Computed values

formula	space group	functional	result
MgCdS2	P3m1	r2SCAN+rVV10	volume of the conventional unit cell 95.08 Å³; number of formula units Z 1
HfZrCN	R3m	DFT-PBEsol	volume of the conventional unit cell (hexagonal axes, Z = 3) 144.7 Å³; volume per atom 12.06 Å³
NaYbP<sub>2</sub>S<sub>6</sub>	P-1	PBE0	volume of the conventional unit cell 451.0 Å³; number of atoms in the cell 20
silver monoiodide (AgI)	P4<sub>2</sub>/ncm	r2SCAN+D4	volume of the conventional unit cell 274.6 Å³; number of atoms in the cell 8